DFT results

YScInN3 (Imm2, orthorhombic) was studied in mBEEF, where its unit cell volume (12 atoms) equals 155.8 Å³.
Hf3Ti2N5 (C2/m, monoclinic) was studied in PET-OMAD-S (machine-learned potential), where its unit cell volume equals 212.1 Å³ and its number of formula units Z equals 2.